CuPdF5 in P1 was studied in r²SCAN+U+rVV10, where its nearest neighbours (Cu–F) equals 1.84 Å and its nearest neighbours (Pd–F) equals 1.91 Å.

Within r2SCAN meta-GGA, Sr2MnPt3Ge4 in P-4m2 is found to have a formation energy of -0.77 eV per atom.

Within r²SCAN+rVV10, Sr2AuTe in Cmcm is found to have a volume of 33.4 Å³ per atom.

Iron replacing strontium in SrSiN2 in P21/c was studied in r²SCAN with HSE06 band edges, where its transition level above valence band (+1/0) equals 0.48 eV, its transition level below conduction band (+1/0) equals 3.60 eV, its transition level above valence band (0/-1) equals 2.39 eV, its transition level below conduction band (0/-1) equals 1.68 eV, its transition level above valence band (-1/-3) equals 3.70 eV and its transition level below conduction band (-1/-3) equals 0.37 eV.